Computed values

* Ti4SiN3 (space group P6_3/mmc, hexagonal): r2SCAN, quasi-harmonic to first order, at constant pressure, with the electrons' part, if any r2SCAN-calculated heat capacity Cp at 300 K 157.6 J/(mol K)
* CuBe3AlO5 (space group P3m1, trigonal): r2SCAN, quasi-harmonic to first order, at constant pressure, with the electrons' part, if any r2SCAN-calculated heat capacity Cp at 300 K 150 J/(mol K)
* C15 HfCo2 (space group Fd-3m, cubic): r2SCAN, quasi-harmonic to first order, at constant pressure, with the electrons' part, if any r2SCAN-calculated heat capacity Cp at 300 K 72.0 J/(mol K)
* PaSc (space group P-6m2): r2SCAN+rVV10, quasi-harmonic to first order, at constant pressure, with the electrons' part, if any r2SCAN-calculated heat capacity Cp at 300 K 51.0 J/(mol K)
* GdNi3 (space group R-3m): r2SCAN, quasi-harmonic to first order, at constant pressure, with the electrons' part, if any r2SCAN-calculated heat capacity Cp at 300 K 98.0 J/(mol K)
* LaGaOSe2 (space group Pca2_1, orthorhombic): r2SCAN, quasi-harmonic to first order, at constant pressure, with the electrons' part, if any r2SCAN-calculated heat capacity Cp at 300 K 116.0 J/(mol K)
* ZnScGaO4 (space group P4_122, tetragonal): r2SCAN, quasi-harmonic to first order, at constant pressure, with the electrons' part, if any r2SCAN-calculated heat capacity Cp at 300 K 135.8 J/(mol K)
* Co2B (space group I4/mcm): r2SCAN, quasi-harmonic to first order, at constant pressure, with the electrons' part, if any r2SCAN-calculated heat capacity Cp at 300 K 63.6 J/(mol K) [observed: heat capacity = 58.98 J/(mol K) (298 K)]
* Heusler ScPd2Sn: r2SCAN+rVV10, quasi-harmonic to first order, at constant pressure, with the electrons' part, if any r2SCAN-calculated heat capacity Cp at 300 K 101.2 J/(mol K)
* CoIr4 (space group I4/m, tetragonal): r2SCAN, quasi-harmonic to first order, at constant pressure, with the electrons' part, if any r2SCAN-calculated heat capacity Cp at 300 K 123.5 J/(mol K)
* MgZnAlO2(BO3) (space group Pbam, orthorhombic): r2SCAN, quasi-harmonic to first order, at constant pressure, with the electrons' part, if any r2SCAN-calculated heat capacity Cp at 300 K 150.3 J/(mol K)
* TcPdAs6 (space group Pn-3, cubic): r2SCAN, quasi-harmonic to first order, at constant pressure, with the electrons' part, if any r2SCAN-calculated heat capacity Cp at 300 K 192.0 J/(mol K)